First-principles data

PET-OMat-S (machine-learned potential) run on Fe2Ge8As3P5 (P1) finished: Debye temperature ΘD from the average sound velocity = 417.5 K